Simulation summary

Within vdW-DF-cx, AgBr (Cmcm) is found to have a volumetric mass density of 7.07 g/cc. Measurements on AgBr (Fm-3m) find a density of 6.47 g/cm³ (single crystal, 293 K).
Within PBE, CaScSn (I4/mmm) is found to have a volumetric mass density of 3.96 g/cc, a crystal binding energy relative to isolated atoms of 3.67 eV per atom and an electronic DOS g(E_F) of 0.54 per eV per atom.
rhombohedral ScHCl (R-3m) was studied in r2SCAN, where its cell volume per atom equals 16 Å^3/atom.
Within r2SCAN, trigonal chromium heminitride (P-31m) is found to have a net magnetic moment μ of 0.0 μB per atom.